Within r2SCAN meta-GGA, TiGeO4 (No. 65) is found to have a volume of the conventional unit cell (12 atoms) of 118.9 Å³ and a volume per atom of 9.910 Å³.
KRbAg2Se2 (No. 99) was studied in r2SCAN meta-GGA, where its cell volume V equals 163.8 Å³, its number of formula units Z equals 1 and its volume per atom equals 27.30 Å³.
Within r2SCAN meta-GGA, AgZn2InS4 (No. 82) is found to have a cell volume (Z = 2) of 349.4 Å³.
TmMg3 (No. 225) was studied in r2SCAN meta-GGA, where its unit-cell volume (Z = 4) equals 380.3 Å³.
LaPt3Al2 (No. 191) was studied in PET-OMat-S (machine-learned potential), where its unit cell volume (Z = 1) equals 110.8 Å³.
Within r2SCAN meta-GGA, AuP2 (No. 65) is found to have a unit cell volume of 114.6 Å³ and a number of formula units Z of 2.
nickel monoboride (NiB) (No. 194) was studied in r2SCAN meta-GGA, where its unit cell volume (4 atoms) equals 33.58 Å³.
Within r2SCAN+D4, delafossite silver indium oxide (No. 166) is found to have a cell volume V (hexagonal axes) of 175.4 Å³ and a number of formula units Z of 3.
ZnAlON (P42/m) was studied in r2SCAN meta-GGA, where its unit-cell volume equals 184.6 Å³, its number of formula units Z equals 4 and its volume per atom equals 11.54 Å³.
Within HSE06 hybrid DFT, Hf4CO (No. 65) is found to have a cell volume V (12 atoms) of 189.8 Å³ and a volume per atom of 15.82 Å³.
Within DFT (PBEsol), Sc2CoP (No. 38) is found to have a unit cell volume of 127.8 Å³, a number of formula units Z of 2 and a volume per atom of 15.98 Å³.
Ta5CuAu3 (No. 107) was studied in r2SCAN meta-GGA, where its unit cell volume equals 306.2 Å³, its number of formula units Z equals 2 and its volume per atom equals 17.01 Å³.
Be26PdSe27 (No. 216) was studied in r2SCAN meta-GGA, where its cell volume V (Z = 4) equals 3774 Å³ and its volume per atom equals 17.47 Å³.
Within r2SCAN meta-GGA, LiRh2Mg (No. 225) is found to have a unit cell volume of 218.2 Å³ and a number of formula units Z of 4.
Nb3W4Mo (No. 123) was studied in optB88-vdW, where its unit-cell volume equals 133.9 Å³, its number of atoms in the cell equals 8 and its volume per atom equals 16.74 Å³.
Mn3Au4 (No. 139) was studied in DFT (PBEsol) (remark: not the ground state), where its cell volume V (14 atoms) equals 219.4 Å³.
Ni9ZnSb2 (No. 123) was studied in PET-OMat-S (machine-learned potential), where its unit-cell volume equals 148.3 Å³ and its number of atoms in the cell equals 12.
Within r2SCAN meta-GGA, Sr2NbMoO6 (P-1) is found to have a cell volume of 129.8 Å³ and a number of formula units Z of 1.
Within DFT (PBE), Ga4AlAs4Sb (No. 44) is found to have a cell volume V (20 atoms) of 497.8 Å³ and a volume per atom of 24.89 Å³.
Within DFT (PBEsol), Cd5MgSTe5 (No. 156) is found to have a conventional cell volume of 388.4 Å³ and a number of formula units Z of 1.
Within HSE06 hybrid DFT, In3Ga2P3As2 (No. 44) is found to have a unit cell volume (20 atoms) of 490.7 Å³.
Within SevenNet-l3i5 (machine-learned potential), Hf3Ga5 (No. 47) is found to have a unit-cell volume (Z = 1) of 143.6 Å³ and a volume per atom of 17.95 Å³.
CaPd7Ge2 (No. 139) was studied in r2SCAN meta-GGA, where its conventional cell volume (20 atoms) equals 333.6 Å³.
Within BLYP, L10 NiPt is found to have a conventional cell volume (2 atoms) of 28.25 Å³.
Sr4BiTe2Br (No. 139) was studied in r2SCAN+rVV10, where its cell volume V equals 588.5 Å³ and its number of atoms in the cell equals 16.
W2RuPt (Pmmm) was studied in r2SCAN meta-GGA, where its unit cell volume (Z = 1) equals 60.25 Å³.
Ag6Al5InO12 (No. 162) was studied in DFT (PBEsol), where its volume of the unit cell equals 276.1 Å³ and its number of atoms in the cell equals 24.
Within SevenNet-0 (machine-learned potential), zirconium(IV) silicate (ZrSiO4) (No. 20) is found to have a cell volume V of 1038 Å³ and a number of formula units Z of 8.
L12 PtPd3 was studied in BEEF-vdW, where its cell volume (Z = 1) equals 62.95 Å³ and its volume per atom equals 15.74 Å³.
Ba2CdSbP (Cmc21) was studied in r2SCAN+rVV10, where its unit cell volume (20 atoms) equals 680.8 Å³.
SrErInBr6 (No. 163) was studied in r2SCAN+rVV10, where its unit cell volume (Z = 2) equals 656.8 Å³.
Within PBE+D3(BJ), WMoS2Te2 (Pm) is found to have a unit cell volume of 255.5 Å³ and a number of formula units Z of 2.